DFT results

Formula	Space group	System	Functional	Remark	Result
CoTeBr	Pmmn, No. 59	-	r2SCAN+rVV10	doubtful	DOS within ~0.2 eV of E_F 0.299 states/eV per atom; spin polarization near the Fermi level 6.58 %
ordered CuInSe₀.₅S₁.₅	C2, No. 5	Cu vacancy, in the growth that favours it most	r2SCAN with HSE06 band edges	-	energy of formation for net charge 0 with the electron chemical potential at the VBM 0.78 eV; energy of formation for net charge -1 with the electron chemical potential at the VBM 0.83 eV
SrMg₉Zn₃	C2/m, No. 12	-	r²SCAN	-	C11 81.0 GPa; C12 22.4 GPa; C13 21.9 GPa; C22 77.3 GPa; C23 25.5 GPa; C33 84.6 GPa
MnFe₄Al₃	I4/mmm, No. 139	(001) facet	r²SCAN	-	surface energy γ 2.08 J/m^2
C₁₄H₈N₆O₂	P2₁/c, No. 14	-	r2SCAN+rVV10	-	hole effective mass along the b axis 5.5 m_e; hole effective mass at 27° from [101] 8.8 m_e; m_h* along [101̄] 16 m_e
CdSnAsP	Cc, No. 9	-	r2SCAN+rVV10	-	cadmium phonon band centre 99 1/cm; tin phonon band centre 135 1/cm; arsenic phonon band centre 171 1/cm; phosphorus phonon band centre 282 1/cm
Fd-3m La2Zr2O7(110) on F-43m ZnS(110)	-	-	r2SCAN+rVV10	-	ideal work of separation 0.77 J/m^2; minimum interfacial distance 1.97 Å; interface dipole -1.65 eV
Pd5Cu4Au	P4/mmm	-	r²SCAN	-	(ρλ)_max (worst transport axis) 12.2 ×10⁻¹⁶ Ω m²